DFT results

r2SCAN meta-GGA run on Ca2AgZnF8 (P-1) finished: site-projected magnetic moment of Ag = 0.58 Bohr magnetons
r2SCAN meta-GGA run on TiNb₆V (Cmmm) finished: site-projected magnetic moment of Ti = -0.71 Bohr magnetons, site-projected magnetic moment of V = 1.56 Bohr magnetons
r2SCAN meta-GGA run on Ca₃Zn (Cmcm) finished: site-projected magnetic moment of Zn = 0.10 Bohr magnetons
r2SCAN meta-GGA run on Ca₂Fe₂Co₃C₄ (Fmmm) finished: site-projected magnetic moment of Fe = -0.30 Bohr magnetons
r2SCAN meta-GGA run on Li₃NpV₂Se₆ (P1̄) finished: site-projected magnetic moment of Np = 3.24 Bohr magnetons, site-projected magnetic moment of V = 2.13 Bohr magnetons
r²SCAN+U run on UGeCl₆ (R3̄) finished: site-projected magnetic moment of U = 1.89 Bohr magnetons
r²SCAN+U run on Sr₃CaFe₄O₁₂ (Amm2) finished: site-projected magnetic moment of Fe = 3.48 Bohr magnetons
r²SCAN+U run on BaMgNiF6 (P-31c) finished: site-projected magnetic moment of Ni = 1.75 Bohr magnetons
r2SCAN meta-GGA run on KPu(AsO₄)₂ (C2/m) finished: site-projected magnetic moment of Pu = 2.79 Bohr magnetons
r²SCAN+U run on Ni₂PuO₆ (Pnnm) finished: site-projected magnetic moment of Ni = 1.42 Bohr magnetons, site-projected magnetic moment of Pu = 1.41 Bohr magnetons
r2SCAN meta-GGA run on CrNi₁₄Si (P4/mmm) finished: site-projected magnetic moment of Cr = -2.58 Bohr magnetons
r²SCAN+U run on FrMnF4·2H2O (C2/c) finished: site-projected magnetic moment of Mn = 3.29 Bohr magnetons